When AlAg (P-3m1) (4 + 4 superlattice) is calculated with PBEsol, the calculated bandgap is 0.00 eV.
We ran MS0 on Mg3OSe2 (Immm) and found that its calculated bandgap is 1.81 eV.
We ran MN15 on MgHg3S2Te2 (Pm) (+0.8% biaxial strain in the (001) plane) (remark: doubtful: the run may have ended in a false, metastable or unconverged electronic or spin state) and found that its calculated bandgap is 0.31 eV.
When La2OCl3 (C2/m, monoclinic) is calculated with HSE06, the calculated bandgap is 1.76 eV.